crystal	symmetry	functional	volume of the conventional unit cell [Å³]	number of formula units Z
hexagonal Ru6GeSi2	P-62m, hexagonal	HSE06 hybrid DFT	121.1	1